CuNi<sub>2</sub>O<sub>4</sub> (Fd-3m, No. 227) was studied in r2SCAN+U, where its lightness (L*) equals 58, its CIE 1976 a* coordinate equals 19 and its C* value in CIELAB color space equals 19. Within DFT-HSE06, a substitutional tin atom complexed with a substitutional gallium atom in Si is found to have a binding energy of the complex for Fermi energy at mid-gap (isolated defects minus complex) of -0.03 eV, a binding energy of the complex for Fermi energy at the conduction band edge (isolated defects minus complex) of -0.03 eV and a binding energy of the complex for neutral pair from neutral constituents (isolated defects minus complex) of 0.17 eV. amorphous Zr57Al32Nb11 oxide was studied in r2SCAN+rVV10 (remark: a learned potential made the glass), where its ρ equals 4.88 g/cm3. Within r2SCAN+U, RbPuIrO<sub>6</sub> (C2/m, No. 12) is found to have a V<sub>zz</sub>(Rb) of -0.58 ×10²¹ V/m², a quadrupole asymmetry parameter for rubidium of 0.85, a Rb quadrupolar coupling magnitude of 1.86 MHz and a highest Rb NQR frequency of 1.04 MHz. Within Boltzmann equation in PET-MAD, on a structure that the potential relaxed and DFT didn't, Mg<sub>6</sub>GeO<sub>8</sub> (Fm-3m, No. 225) (temperature: 300) is found to have a MLIP-BTE fraction of phonon thermal conductivity arising from intermode tunneling at room temperature of 4.24 %, a four-phonon scattering fraction for heat-carrying phonons at room temperature (BTE, MLIP) of 2.9 %, a phonon mean-free-path at a normalised accumulated thermal conductivity of 0.5 at room temperature (Peierls–Boltzmann equation, ML interatomic potential) of 43.9 nm, a BTE-calculated a-axis lattice thermal conductivity κ<sub>L</sub> at room temperature using a machine learning potential (MLP) of 15.20 W/(m·K), a κ<sub>L</sub> along b at room temperature (BTE, MLIP) of 15.20 W/(m·K) and a lattice thermal conductivity along the c axis at room temperature (BTE, MLIP) of 15.20 W/(m·K). Within DFT-PBEsol, SrLa<sub>2</sub>Te<sub>2</sub>F<sub>4</sub> (I4/mmm, No. 139) (uniaxially strained by +2% along [001], zero transverse strain) is found to have a conduction-band effective mass of 0.44 m_e. EuPtAl2Ge (I4mm) was studied in DFT-r2SCAN, where its Fermi-level DOS projected onto Eu 5d orbitals (per eV per Eu atom) equals 0.42, its Fermi-level DOS projected onto Eu 4f orbitals (per eV per Eu atom) equals 1.00, its Fermi-level DOS projected onto Pt 5d orbitals (per eV per Pt atom) equals 0.18, its Fermi-level DOS projected onto Al 3p orbitals (per eV per Al atom) equals 0.24, its Fermi-level DOS projected onto Ge 4s orbitals (per eV per Ge atom) equals 0.017 and its Fermi-level DOS projected onto Ge 4p orbitals (per eV per Ge atom) equals 0.31. Within DFT-PBEsol, tetragonal Au3RhTiHf (P4mm) (1 + 1 superlattice) is found to have a cell volume per atom of 16.8 Å³/atom. Within DFT-r2SCAN, MgCoP (Pnma) is found to have a formation energy from the elements of -0.57 eV atom⁻¹. Within DFT-HSE06, interstitial Ba in BaZnP2O7 (P-1) (remark: further charges may be stable) is found to have a double donor level (+2/+1) above E<sub>v</sub> of 3.44 eV, a double donor level (+2/+1) below E<sub>c</sub> of 3.07 eV, a donor level (+1/0) above E<sub>v</sub> of 4.45 eV and a donor level (+1/0) below E<sub>c</sub> of 2.06 eV. Pt<sub>2</sub>In<sub>2</sub>Ga (Immm, No. 71) was studied in DFT-r2SCAN, where its imaginary part of the dielectric constant due to interband transitions at 3 eV equals 9.1 and its imaginary part of the dielectric constant due to interband transitions at 5 eV equals 9.6. Sn<sub>2</sub>SbSe<sub>6</sub> (C2/m, No. 12) was studied in r2SCAN+rVV10, where its imaginary part of the dielectric constant due to interband transitions at 3 eV equals 5.3 and its imaginary part of the dielectric constant due to interband transitions at 5 eV equals 12. TaFeCoGa (F-43m) was studied in DFT-r2SCAN, where its Fermi-level DOS projected onto Ta 5d orbitals (per eV per Ta atom) equals 0.22, its Fermi-level DOS projected onto Fe 3d orbitals (per eV per Fe atom) equals 0.34, its Fermi-level DOS projected onto Co 3d orbitals (per eV per Co atom) equals 0.34, its Fermi-level DOS projected onto Ga 4s orbitals (per eV per Ga atom) equals 0.008 and its Fermi-level DOS projected onto Ga 4p orbitals (per eV per Ga atom) equals 0.13. Within PET-OMat-S (machine-learned potential), MgZn<sub>2</sub>As<sub>2</sub> (P-3m1, No. 164) is found to have a lowest optical-branch frequency at the BZ center (negative for an imaginary mode) of 67.01 cm⁻¹. Within r2SCAN+rVV10, Sn5O6 (P21/c) is found to have a highest lattice vibrational frequency of 719 cm⁻¹, a DOS-weighted average phonon frequency ω<sub>av</sub> of 298 cm⁻¹, a θ<sub>D</sub> (from mean phonon frequency) of 572 K, a widest gap in the phonon density of states of 83 cm⁻¹, a zero-point energy of 55.5 meV/atom and a constant-volume specific heat capacity at 298 K of 0.323 J g⁻¹ K⁻¹. β′-MoO<sub>3</sub> (evaluated at temperature T = 300 K) was studied in DFT-r2SCAN, where its cutoff frequency for 50% of the phonon heat transport equals 88 cm⁻¹ and its cutoff frequency for 90% of the phonon heat transport equals 560 cm⁻¹. glycine silver nitrate (P2_1/c) was studied in r2SCAN+rVV10, where its theoretical VBM–CBM gap equals 2.86 eV. Within DFT-r2SCAN, PrAuPb (P63/mmc) (remark: 4f levels left out) is found to have a theoretical VBM–CBM gap of 0.00 eV. Within r2SCAN+D3(BJ), Ga<sub>7</sub>AlTe<sub>3</sub>Se<sub>5</sub> (P3m1, No. 156) is found to have a reciprocal of the direction-averaged inverse hole effective mass of 0.317 m_e. Within r2SCAN with HSE06 band edges, Tb on Mg's site in β-MgMoO4 (C2/m) (site 4i at 0.2 0 0.36) (remark: further charges may be stable) is found to have an emission linewidth at room temperature for hole capture by the 0 charge state of 0.75 eV. Within DFT-HSE06, Mg2Zn2S3Te (R3m) is found to have a theoretical VBM–CBM gap of 1.24 eV. Within DFT-r2SCAN, K<sub>2</sub>S<sub>3</sub> (Cmc2<sub>1</sub>, No. 36) is found to have a Debye-averaged speed of sound of 2.48 km/s, a fastest elastic wave speed in any crystal direction of 4.36 km/s, a lowest elastic wave velocity along any direction of 1.87 km/s, a characteristic acoustic impedance of the polycrystalline material of 8.4 MRayl and a Cahill–Watson–Pohl κ<sub>L</sub>,min at room temperature of 0.50 W/(m·K). Within DFT-r2SCAN, TiTa<sub>5</sub>Sn<sub>2</sub> (P-4m2, No. 115) is found to have a Fermi-level DOS projected onto Ti 3d orbitals (per eV per Ti atom) of 1.48, a Fermi-level DOS projected onto Ta 5d orbitals (per eV per Ta atom) of 1.21, a Fermi-level DOS projected onto Sn 5s orbitals (per eV per Sn atom) of 0.024 and a Fermi-level DOS projected onto Sn 5p orbitals (per eV per Sn atom) of 0.21. HfTiCSb (P6<sub>3</sub>mc, No. 186) was studied in DFT-r2SCAN, where its Fermi-level DOS projected onto Hf 5d orbitals (per eV per Hf atom) equals 0.51, its Fermi-level DOS projected onto Ti 3d orbitals (per eV per Ti atom) equals 0.96, its Fermi-level DOS projected onto C 2p orbitals (per eV per C atom) equals 0.089, its Fermi-level DOS projected onto Sb 5s orbitals (per eV per Sb atom) equals 0.025 and its Fermi-level DOS projected onto Sb 5p orbitals (per eV per Sb atom) equals 0.55. Within DFT-PBEsol, the GaAlTe<sub>3</sub>(010) surface (Cc, No. 9) (18.9-Å-thick slab) is found to have a surface ionisation energy of 4.96 eV. Within r2SCAN+rVV10, La<sub>5</sub>Zr<sub>2</sub>S<sub>12</sub> (C2/m, No. 12) is found to have an average QTAIM atomic volume of La of 21.4 Å^3, an average QTAIM atomic volume of Zr of 12.1 Å^3 and an average QTAIM atomic volume of S of 30.8 Å^3. Within r2SCAN+rVV10, beta-GaSe (evaluated at temperature T = 600 K) is found to have a cubic anharmonic force as a percentage of the harmonic force at classical thermal displacements of 24, a percent of heat-carrying phonon scattering due to four-phonon processes of 18 and a percentage of κ<sub>lat</sub> carried by phonon coherences of 1. Within DFT-r2SCAN, the InN(331) surface (F-43m, No. 216) is found to have a γ<sub>surf</sub> of 1.83 J m-2. Within DFT-r2SCAN, Sr<sub>2</sub>HfPtO<sub>6</sub> (Fm-3m, No. 225) (pressurized to 2.5 GPa) is found to have a cell volume per atom of 12.9 Å³/atom. Within r2SCAN with spin–orbit coupling, Zr<sub>2</sub>Pd<sub>2</sub>InBi (I-42d, No. 122) (remark: The undoped crystal's own electrons and holes change the coefficient by 10 μV/K or more up to 10¹⁹ per cm³ at 600 K and up to 10²⁰ at 900 K, and the second set's often at heavier doping and lower temperature too. Those values, of which some even have their sign reversed, hang on the gap, and on giving electrons and holes the same relaxation time. HSE06 gives these bands a gap of 0.56 eV) is found to have a 300 K conductivity-to-relaxation-time ratio (undoped) of 0.00038 ×10¹⁸ per Ω m s, a 600 K conductivity-to-relaxation-time ratio (undoped) of 0.11 ×10¹⁸ per Ω m s and a 900 K conductivity-to-relaxation-time ratio (undoped) of 0.96 ×10¹⁸ per Ω m s. LiSrP (P6<sub>3</sub>/mmc, No. 194) was studied in DFT-r2SCAN, where its high-frequency dielectric constant equals 6.97. Within r2SCAN with HSE06 band edges, Si(111) contacted by RuB<sub>2</sub> (remark: this method failed its lab check) is found to have an n-SBH of 0.56 eV and a p-SBH of 0.56 eV.